crystal; symmetry; functional; remark; result
Gd2MoO6; C2/c; r2SCAN meta-GGA; -; unit cell volume (Z = 8) 952.6 Å³
C14H15N5S; P-1; r2SCAN+rVV10; -; "cell volume 648.9 Å³; number of atoms in the cell 70"
Ba2SrTi2O7; I4mm; r2SCAN meta-GGA; -; volume of the unit cell (Z = 2) 331.4 Å³
SrZn2SnGe; I4mm; GGA-PBEsol; -; "conventional cell volume 219.6 Å³; number of formula units Z 2"
IrCo3Al4; P4/mmm; r2SCAN meta-GGA; -; "unit cell volume 94.72 Å³; number of atoms in the cell 8; volume per atom 11.84 Å³"
In3Te2S2; C2/m; r2SCAN+rVV10; -; "unit cell volume 367.4 Å³; number of formula units Z 2"
Gd2SiO5; P21/c; r2SCAN meta-GGA; -; "unit cell volume (Z = 4) 414.4 Å³; volume per atom 12.95 Å³"
half-Heusler URhSb; -; GGA-PBE; -; "volume of the unit cell 282.1 Å³; number of atoms in the cell 12"
HgPbZn8Se6Te4; C2; r2SCAN meta-GGA; -; "unit cell volume 1082 Å³; number of formula units Z 2"
Ti4CrC2N3; I4mm; HSE06 hybrid DFT; "not the ground state; doubtful"; cell volume (20 atoms) 189.7 Å³
KTlO; C2/m; r2SCAN meta-GGA; -; "volume of the unit cell 281.4 Å³; number of formula units Z 4; volume per atom 23.45 Å³"
Ca3N4; C2/m; r2SCAN meta-GGA; -; cell volume (14 atoms) 215.9 Å³